Computed values

Compound & Symmetry & Method & Result \\
\hline
Zr₂Ti₃PtSb₃ & P6₃/mcm & r2SCAN+rVV10 & volume per atom 19.2 Å^3/atom \\
Cu4Br3Cl & P-43m & GGA-PBE & effective mass of electrons 0.14 mₑ \\